First-principles data

[r²SCAN+rVV10] orthorhombic In₃PTe₃ (Pmn2₁, orthorhombic): incompressibility = 35 GPa
[DFT-r2SCAN] Ag3VSeS3 (R3m) (remark: signs depend on the cell's orientation): d33 coefficient for second-harmonic generation = -9.93 pm/V, d31 coefficient for second-harmonic generation = -1.97 pm/V, d22 coefficient for second-harmonic generation = 1.92 pm/V
[DFT-r2SCAN] rhombohedral CuPd₂Si₄ (R-3m, rhombohedral): Pd 4d orbital occupancy per atom = 9.2, Pd 4d-band center vs. E_F (occupied states) = -4.66 eV, Cu 3d orbital occupancy per atom = 9.6, Cu 3d-band center vs. E_F (occupied states) = -4.28 eV, Si 3p orbital occupancy per atom = 2.8, Si 3p-band center vs. E_F (occupied states) = -4.14 eV
[DFT-PBEsol] orthorhombic AgYSrSe₃ (Cmcm, orthorhombic): mass per unit volume = 5.848 g/cm3, mean NN distance = 2.718 Å, lattice parameter along the a axis = 4.127 Å, b = 13.61 Å, unit-cell edge length c = 10.54 Å, average of the 6 shortest interatomic distances from the Y site = 2.892 Å
[r²SCAN+rVV10] Tl2UPuS4 (P2/m): plasma frequency = 1.02 eV, rms Fermi velocity ⟨v_F²⟩^(1/2) = 1.73 ×10⁵ m/s, product of resistivity and mean free path = 109 ×10⁻¹⁶ Ω m², minimum plasma frequency = 0.03 eV, maximum plasma frequency = 1.69 eV, resistivity scaling figure of merit ρλ for the best axis = 45.9 ×10⁻¹⁶ Ω m²
[r²SCAN with HSE06 band edges] magnesite (magnesium carbonate), Tm_Mg defect: zero-phonon line for hole capture in charge state 0 = 5.71 eV, reorganization energy for hole capture by the q = 0 defect = 2.45 eV, average phonon energy for hole capture in charge state 0 = 99 meV, lower bound to the Huang-Rhys S factor for hole capture at a centre in charge state 0 = 24.8, peak emission energy E_em for hole capture at charge 0 (if radiative) = 3.26 eV
[DFT-r2SCAN] delafossite RhAgO₂ (R-3m, rhombohedral): electron effective mass m_n* (density of states) = 1.6 m_0, N_C (300 K) = 5.3e+19 cm^-3, energy separation to the next conduction band = 2.10 eV, hole effective mass = 2.1 m_0, m_h* (DOS) = 8.5 m_0, effective valence band density of states (300 K) = 6.2e+20 cm^-3
[DFT-r2SCAN] orthorhombic In₂SSe₂ (Imm2, orthorhombic): V/N = 29.0 A^3/atom
[r²SCAN+U+rVV10] monoclinic CrBiO₄ (P2/c, monoclinic): total spin magnetic moment with spin-orbit coupling = 0.99 μB per formula unit
[r²SCAN shifted to the HSE06 gap] Cs2TiH4F10 (P21/c): long-wavelength refractive index = 1.45, electronic part of the relative permittivity (ε_el) = 2.11, index of refraction at 589 nm = 1.46, double refraction at long wavelengths = 0.044, optical birefringence at 589 nm = 0.045, Abbe no. = 68
[DFT-r2SCAN] tetragonal Ga₄Zn₃Sr₂Si (P-4m2, tetragonal), neutral V_Ga defect (site 3 of 3), 30-atom host supercell: average DOS within approximately ±0.4 eV of the Fermi level = 0.299 states/eV per atom
[DFT-r2SCAN] rhombohedral LiSr₃Be₃B₃O₉F₄ (R3m, rhombohedral): highest polar longitudinal optical phonon frequency = 1386 cm^-1
[DFT-HSE06] NaO3 (Imm2): maximum absolute site-projected moment within O spheres = 0.31 Bohr magnetons
[DFT-HSE06] Cu2CdSnTe3.6Se0.4 (I-42m), random alloy: E_g to the CB edge at the BZ-boundary k-point (0.5, 0.5, 0) = 0.73 eV
[r²SCAN and r²SCAN+rVV10] orthorhombic C₃H₅NO₂SZn (P2₁2₁2₁, orthorhombic): max. EO coefficient r_ij = 0.29 pm/V, largest EO figure of merit n³r = 1.65 pm/V, maximum electro-optic figure of merit n³r/ε (ε along the field) = 0.34 pm/V
[r²SCAN+rVV10 shifted to the HSE06 gap] orthorhombic NbNaRb₂Se₄ (Fddd, orthorhombic): RI at 589 nm (along a) = 2.31, n (E ∥ b, λ = 589 nm) = 2.32, index of refraction along c at a wavelength of 589 nm = 2.28